Calculated properties

CrMnNbTa in No. 99 by r2SCAN => Ta spin moment magnitude (with SOC) 0.18 Bohr magnetons, Nb spin moment magnitude (with SOC) 0.24 Bohr magnetons, Cr spin moment magnitude (with SOC) 0.97 Bohr magnetons, Mn spin moment magnitude (with SOC) 0.33 Bohr magnetons, net spin magnetisation including spin-orbit coupling 0.72 μB per formula unit
AlNbO₈Sr₄ in No. 14 by r2SCAN => Vzz at the Al nucleus 1.54 ×10²¹ V/m², Al quadrupolar asymmetry parameter ηQ 0.82, modulus of the aluminum nuclear quadrupole coupling e²Qq/h 5.45 MHz, highest pure quadrupole resonance frequency of aluminum 1.48 MHz, Vzz at the Nb nucleus 2.44 ×10²¹ V/m², Nb quadrupolar asymmetry parameter ηQ 0.46